| Formula | Space group | Functional | Result |
|---|---|---|---|
| Na₃Co₃MnO₈ | R3̄m, no. 166 | r2SCAN+U | unit cell volume (hexagonal axes, 45 atoms) 449.6 Å³ |
| ScV₂Ni₂N₅ | Cmmm, no. 65 | MACE-MPA-0 (machine-learned potential) | unit cell volume (Z = 2) 282.4 Å³ |